Calculated properties

Within hybrid DFT (HSE06), Ba2FePtO6 [Fm-3m] is found to have a calculated gap of one spin of 3.14 eV.